{"compound": "orthorhombic intermetallic Ni2AuIn3", "space_group": "Cmmm", "method": "PET-OMat-S (machine-learned potential)", "unit cell volume (Z = 2) [Å³]": 231.4}
{"compound": "hexagonal tungsten molybdenum carbide WMo3C4", "space_group": "P-6m2", "method": "r2SCAN meta-GGA", "unit cell volume [Å³]": 82.86, "number of formula units Z": 1, "volume per atom [Å³]": 10.36}
{"compound": "tetragonal rubidium manganese telluride RbMnTe2", "space_group": "I-4m2", "method": "GGA-PBEsol", "conventional cell volume (8 atoms) [Å³]": 264.6}
{"compound": "tetragonal In2Ga3As4Sb", "space_group": "I-4m2", "method": "r2SCAN meta-GGA", "cell volume V [Å³]": 523.1, "number of formula units Z": 2, "volume per atom [Å³]": 26.15}
{"compound": "tetragonal intermetallic NiPt5Al2", "space_group": "I4/mmm", "method": "HSE06 hybrid DFT", "cell volume (16 atoms) [Å³]": 227.8}
{"compound": "monoclinic ordered CaAs0.25P1.75", "space_group": "Cm", "method": "MACE-MPA-0 (machine-learned potential)", "unit-cell volume [Å³]": 501.0, "number of atoms in the cell": 24}
{"compound": "α-ThSi2-type lanthanum disilicide", "method": "GGA-PBE", "conventional cell volume (Z = 4) [Å³]": 260.9}
{"compound": "monoclinic strontium bismuth cobalt oxide Sr2BiCoO6", "space_group": "P2_1/c", "method": "r2SCAN+U", "conventional cell volume (Z = 2) [Å³]": 263.8}